At the r²SCAN+rVV10 shifted to the HSE06 gap level, Rb2PuO2Cl4 (C2/m) shows a 589 nm refractive index along an indicatrix axis inclined at 23° to a of 1.78, a refractive index (589 nm, 31° from c) of 1.79 and an index of refraction along b at a wavelength of 589 nm of 1.82.
According to r²SCAN+rVV10 shifted to the HSE06 gap, AcTlOBr2 (P4/nmm) has an ordinary refractive index at 589 nm of 2.14 and a refractive index nc at 589 nm of 2.00.
At the r²SCAN shifted to the HSE06 gap level, RhCa7N6 (Ibam) shows a refractive index for 589 nm light polarised parallel to the a-axis of 2.13, an index of refraction along b at a wavelength of 589 nm of 2.83 and a refractive index nc at 589 nm of 2.78.
According to r²SCAN+rVV10 shifted to the HSE06 gap, OsBr3Cl2 (P-1) has a refractive index (589 nm, 33° from c) of 2.61, a 589 nm refractive index along an indicatrix axis inclined at 33° to a of 3.15 and a refractive index at 589 nm in a direction 49° from the b axis of 3.37.
According to r²SCAN+rVV10 shifted to the HSE06 gap, AcNaTe2 (R-3m) has an ordinary refractive index at 589 nm of 2.75 and a refractive index nc at 589 nm of 2.62.
According to r²SCAN shifted to the HSE06 gap, PuFr3F7 (Cm) has a 589 nm refractive index along an indicatrix axis inclined at 11° to a of 1.52, a refractive index (589 nm, 53° from c) of 1.53 and an index of refraction along b at a wavelength of 589 nm of 1.54.
At the r²SCAN+rVV10 shifted to the HSE06 gap level, ScZnRbSe3 (Cmcm) shows a refractive index for 589 nm light polarised parallel to the a-axis of 2.68, an index of refraction along b at a wavelength of 589 nm of 2.41 and a refractive index nc at 589 nm of 2.65.
According to r²SCAN+rVV10 shifted to the HSE06 gap, C12H18N4O2 (C2/c) has an index of refraction along b at a wavelength of 589 nm of 1.61, a refractive index at 589 nm normal to the bc plane of 1.75 and a refractive index nc at 589 nm of 1.88.